Calculated properties

At the r2SCAN+rVV10 level, MoSe₂Te₄W₂ in P6̄m2 shows a per-atom electron population of the occupied W(5d) states of 5.2, a tungsten 5d band centre (filled states only, valence band top at zero) of -2.45 eV, a per-atom electron population of the occupied Mo(4d) states of 5.2, a molybdenum 4d band centre (filled states only, valence band top at zero) of -3.25 eV, a per-atom electron population of the occupied Te(5s) states of 1.8 and a tellurium 5s band centre (filled states only, valence band top at zero) of -11.40 eV.